Calculated properties

| formula | symmetry | theory | remark | result |
|---|---|---|---|---|
| Cu2MgGeSe4 | I-42m, tetragonal | r2SCAN+SOC | The undoped crystal's own electrons and holes change the coefficient by 10 μV/K or more up to 10¹⁸ per cm³ at 600 K and up to 10¹⁹ at 900 K, and the second set's often at heavier doping and lower temperature too. Those values, of which some even have their sign reversed, hang on the gap, and on giving electrons and holes the same relaxation time. r2SCAN usually makes a gap too narrow. HSE06 gives these bands a gap of 1.15 eV | Seebeck coefficient S (undoped, DOS scattering, 300 K) -704 μV/K; Seebeck coefficient S (undoped, DOS scattering, 600 K) -336 μV/K; Seebeck coefficient S (undoped, DOS scattering, 900 K) -216 μV/K |
| Y8CP3Te4 | R-3m | r2SCAN+rVV10 | - | volume per atom 24.9 Å³ per atom |